## ErNi6Si4 (No. 187)
r2SCAN results
compression modulus: 189 GPa

## VW2NbSi8 (No. 123)
PBEsol results
remark: without LO-TO splitting
highest optical phonon frequency at Γ: 429 cm-1

## MgZrIrIn (F-43m), +1.5% biaxial strain in the (001) plane
HSE06 results
cell volume per atom: 18.0 A^3/atom

## Rb3La2PrTe6 (No. 12)
r2SCAN+rVV10 results
distance between the nearest praseodymium and tellurium atoms: 3.22 Å
distance between the nearest lanthanum and tellurium atoms: 3.24 Å
distance between the nearest rubidium and tellurium atoms: 3.64 Å

## palladium silicide (0001) (P-62m)/calcium scandate (100) (Pnma) junction
r2SCAN+rVV10 results
remark: this method failed a lab check: work of separation
work of separation W_sep: 1.10 J m⁻²

## TmMgIn(11-21) surface (No. 189)
RPBE results
remark: on the MgIn side of (11−21), next to Tm
RPBE activation energy for H2 dissociation from the gas phase: 0.059 eV

## Sr3CaSb2S (No. 71)
r2SCAN+rVV10 results
remark: has imaginary modes; without LO-TO splitting
highest optical phonon frequency at Γ: 393 cm-1

## CdGa4As4Se(11-20) surface (No. 160), CdGa4As4Se termination above CdGa4As4Se, from the bulk band edges
r2SCAN results
surface electron affinity: 4.44 eV

## Sr2Cu4AlSi3 (No. 115)
r2SCAN results
free-carrier plasma energy without interband screening: 5.46 eV
lowest bare plasma energy over all polarisations: 5.14 eV
lowest plasmon energy: 14.14 eV
quasi-static Q_LSPR (−ε_1/ε_2) at 633 nm: 0.36
solar absorptance at zero transmittance: 39 %
daylight transmittance of a 10 nm film: 39 %

## KNa2VF6 (No. 14)
r2SCAN+U results
energy above the ground-state hull: 44 meV per atom
calculated density: 2.92 g/cm^3

## CuP10 (No. 2)
HSE06 + SOC results
Seebeck coefficient S of the undoped material in its most conductive direction at 900 K: -193 μV K⁻¹
900 K undoped thermopower along the axis of second-highest σ: -210 μV K⁻¹
intrinsic S at T = 900 K along the principal axis with the smallest σ: -911 μV K⁻¹

## Hf4C2SbP (P-6m2)
r2SCAN results
density of states at the Fermi energy including spin-orbit interaction: 0.48 per eV per atom

## Lu2O3 (No. 206)
r2SCAN results
clamped-ion dielectric permittivity ε(∞): 3.87
ionic part of the relative permittivity: 8.76
index of refraction (n): 1.97
birefringence Δn: 0.000
reflectivity below the band gap: 0.106
electronic dipole polarizability: 8.11 Å³ per formula unit
expt.: electronic permittivity 4, refractive index 1.927 (C, at 589 nm)

## K2AuPO4 (P21/m)
r2SCAN shifted to the HSE06 gap results
direct absorption edge (α = 1 μm⁻¹): 3.93 eV
calculated absorption threshold measured from the band-gap energy: 0.72 eV
direct absorption edge (α = 10 μm⁻¹): 3.98 eV
coefficient of direct absorption for 589 nm light: 0.00 per μm
limiting efficiency of a 0.5-micrometre-thick solar cell based on the direct absorption spectrum: 0.1 %

## TaWB2 (No. 5)
MS0 results
cell volume per atom: 10.6 A^3/atom

## Tl2UV2S6 (No. 12)
r2SCAN results
magnetic moment per atom: 0.55 μB/atom

## amorphous 66.7In2O3·33.3SnO2
r2SCAN+rVV10 results
remark: a learned potential made the glass; this method failed its lab check; its conductivities tend to be low
vibrational thermal conductivity at 600 K in the Allen–Feldman model: 0.880 W/mK

## CaCoTeO5 (No. 15)
r2SCAN+U and HSE06 results
clamped-ion dielectric permittivity ε(∞): 3.58
ionic part of the relative permittivity: 8.19
index of refraction (n): 1.89
birefringence Δn: 0.055
reflectivity below the band gap: 0.095
electronic dipole polarizability: 11.5 Å³ per formula unit

## Ba3In (P63/mmc)
r2SCAN results
ε_2 at 3 eV excluding the intraband (Drude) term: 9.5
ε_2 at 5 eV excluding the intraband (Drude) term: 2.9

## La3Pd7Ga4 (No. 12)
r2SCAN results
resistivity × MFP, worst axis: 32.2 ×10⁻¹⁶ Ω m²

## Ca2Ru2O7 (No. 46)
r2SCAN shifted to the HSE06 gap results
long-wavelength limit of the optical refractive index n_∞: 2.76
clamped-ion dielectric permittivity ε(∞): 7.60
real part of the complex refractive index at 589 nm: 3.43
double refraction at long wavelengths: 0.131
589 nm birefringence: 0.316
direct absorption edge (α = 1 μm⁻¹): 1.91 eV

## Au2TeS (No. 8)
r2SCAN+rVV10 results
elastic stiffness C44: 21.0 GPa
elastic stiffness C55: 18.2 GPa
elastic stiffness C66: 5.7 GPa
elastic stiffness C15: -14.2 GPa
elastic stiffness C25: 9.2 GPa
elastic stiffness C35: -4.7 GPa

## CeSn7O16 (No. 69)
HSE06 results
formation energy from the elements: -1.85 eV per atom

## HgNi3O4 (No. 164), start: HSE06
spin-polarised G0W0@HSE06 (with r2SCAN+U's spin-orbit coupling added) results
E_g (HSE06+G0W0+SOC): 1.82 eV
splitting between majority- and minority-spin CBMs (HSE06-based G0W0, SOC included): 0.00 eV
E(lowest empty d) − E_CBM (G₀W₀/HSE06 + SOC): 3.68 eV

## Ca3ZnSc3S8 (R-3m)
r2SCAN results
CIE L*: 49
CIE a*: -1
CIELAB yellow-blue coordinate b*: -8
chroma C*: 8

## TiZrSnS2Se4 (No. 8)
r2SCAN+D3(BJ) results
calculated density: 4.933 g/cm^3
mean nearest-neighbour (NN) spacing: 2.548 Å
a-axis length: 13.63 Å
b: 3.677 Å
unit-cell edge length c: 8.891 Å
lattice angle β of the conventional cell: 105.6 degrees

## CsTlCrCl6 (P312)
HSE06 results
calculated E_g^dir: 2.74 eV
calculated band gap including spin-orbit coupling: 0.99 eV

## IrPdZnSn(100) surface (No. 119), 6.2 Å thick film
HSE06 results
remark: doubtful: it includes the strain energy of another functional's geometry
surface energy per unit area: 1.31 J m⁻²

## K2NiF5 (No. 123)
r2SCAN+U results
energy separation to the next valence band of the same spin: 0.58 eV

## NiFe2(PO4)3 (R-3c), at 600 K
r2SCAN+U results
remark: metallic, and in good metals electrons carry most of the heat; the lattice part leaves out scattering by electrons, so may be too high
single-grain lattice thermal conductivity κ_l (a axis, 100 nm grain): 1.4 W/mK
intragrain lattice thermal conductivity along b for a grain size of 100 nm: 1.4 W/mK
lattice thermal conductivity κ_L of an individual 100 nm crystallite along the c axis: 1.3 W/mK

## Pd4Pt7Cu (P-3m1)
r2SCAN results
DOS at E_F: 1.59 per eV per atom

## amorphous CaZrO3 on 4H-SiC
r2SCAN with hybrid band edges results
remark: a learned potential made the glass; this method failed a lab check: barrier for electrons
conduction-band offset ΔE_c (insulator minus the semiconductor): 0.176 eV